Crystal; Space group; Functional; Remark; Result
Y₂Ni₅P₃; Cmc2₁; r2SCAN meta-GGA; -; "E_hull 77 meV per atom; cohesive energy Ec 5.10 eV/atom; electronic DOS g(EF) 0.48 per eV per atom; bare Sommerfeld coefficient 11.4 mJ/(mol K²); calculated density 6.49 g cm⁻³"
HfZrCu₂Ga₂; P6̄m2; r2SCAN meta-GGA; -; "E_hull 0.0 meV per atom; cohesive energy Ec 4.74 eV/atom; electronic DOS g(EF) 0.23 per eV per atom; bare Sommerfeld coefficient 3.24 mJ/(mol K²); calculated density 9.11 g cm⁻³; E_form (SOC) -0.491 eV/atom"
Ba₃ZnIn; P2₁/c; r2SCAN meta-GGA; -; "E_hull 91 meV per atom; cohesive energy Ec 2.25 eV/atom; electronic DOS g(EF) 0.64 per eV per atom; bare Sommerfeld coefficient 7.60 mJ/(mol K²); calculated density 4.42 g cm⁻³"
Pd2VSe3; P21/m; r²SCAN+rVV10; -; "E_hull 180 meV per atom; cohesive energy Ec 4.11 eV/atom; electronic DOS g(EF) 0.60 per eV per atom; bare Sommerfeld coefficient 8.46 mJ/(mol K²); calculated density 7.07 g cm⁻³"
Ag₅Te₄; I4/m; r2SCAN meta-GGA; -; "E_hull 77 meV per atom; cohesive energy Ec 2.61 eV/atom; electronic DOS g(EF) 0.46 per eV per atom; bare Sommerfeld coefficient 9.72 mJ/(mol K²); calculated density 7.86 g cm⁻³; E_form (SOC) -0.014 eV/atom"
Ca₂Pt₃O₈; R3̄m; r2SCAN meta-GGA; -; "CV at 50 K 31 J/(mol K); CV at 100 K 86 J/(mol K); CV at 200 K 182 J/(mol K); CV at 298 K 239 J/(mol K); CV at 600 K 299 J/(mol K); CV at 1000 K 315 J/(mol K)"
La2Ga2IBr; P3m1; r²SCAN+rVV10; -; "E_hull 1 meV per atom; cohesive energy Ec 4.32 eV/atom; electronic DOS g(EF) 0.13 per eV per atom; bare Sommerfeld coefficient 1.80 mJ/(mol K²); calculated density 5.62 g cm⁻³; E_form (SOC) -1.405 eV/atom"
HfRh₄Zn₂Al; P4/mmm; r2SCAN meta-GGA; -; "E_hull 0.0 meV per atom; cohesive energy Ec 5.22 eV/atom; electronic DOS g(EF) 0.22 per eV per atom; bare Sommerfeld coefficient 4.16 mJ/(mol K²); calculated density 10.97 g cm⁻³; E_form (SOC) -0.891 eV/atom"
Ba₃MgNb₂O₉; P3̄m1; r2SCAN meta-GGA; -; "vibrational entropy S_vib at T = 50 K 24 J/(mol K); vibrational entropy S_vib at T = 100 K 90 J/(mol K); vibrational entropy S_vib at T = 200 K 228 J/(mol K); vibrational entropy S_vib at T = 298 K 339 J/(mol K); vibrational entropy S_vib at T = 600 K 570 J/(mol K); vibrational entropy S_vib at T = 1000 K 754 J/(mol K)"
WCo2; Immm; PBEsol+DMFT; -; Sommerfeld coefficient γ 15.447 mJ/(mol K²)
Cs₂MnTe₂; Ibam; r²SCAN+rVV10; -; "vibrational entropy S_vib at T = 50 K 65.5 J/(mol K); vibrational entropy S_vib at T = 100 K 131.5 J/(mol K); vibrational entropy S_vib at T = 200 K 211.0 J/(mol K); vibrational entropy S_vib at T = 298 K 259.5 J/(mol K); vibrational entropy S_vib at T = 600 K 345.5 J/(mol K); vibrational entropy S_vib at T = 1000 K 409.0 J/(mol K)"
YMn₆Ge₆; P6/mmm; r2SCAN meta-GGA; -; "E_hull 36 meV per atom; cohesive energy Ec 3.88 eV/atom; electronic DOS g(EF) 0.26 per eV per atom; bare Sommerfeld coefficient 7.8 mJ/(mol K²); calculated density 7.49 g cm⁻³"
CuAgZn; P4/nmm; r2SCAN meta-GGA; -; "E_hull 24 meV per atom; cohesive energy Ec 2.79 eV/atom; electronic DOS g(EF) 0.24 per eV per atom; bare Sommerfeld coefficient 1.74 mJ/(mol K²); calculated density 9.30 g cm⁻³"
amorphous boron calcium aluminum oxide (Ca/(B+Ca+Al) = 0.38, Al/(B+Ca+Al) = 0.06); -; r²SCAN+rVV10; a learned potential made the glass; "vibrational entropy at 300 K 1.84 k_B per atom; zero-point energy (ZPE) 103 meV per atom"
RuRhZnSi; F4̄3m; r2SCAN meta-GGA; -; "E_hull 19 meV per atom; cohesive energy Ec 5.06 eV/atom; electronic DOS g(EF) 0.25 per eV per atom; bare Sommerfeld coefficient 2.32 mJ/(mol K²); calculated density 9.72 g cm⁻³"
Hf₄C₂PS; P6̄m2; r2SCAN meta-GGA; -; "E_hull 22 meV per atom; cohesive energy Ec 7.24 eV/atom; electronic DOS g(EF) 0.33 per eV per atom; bare Sommerfeld coefficient 6.16 mJ/(mol K²); calculated density 11.08 g cm⁻³; E_form (SOC) -1.357 eV/atom"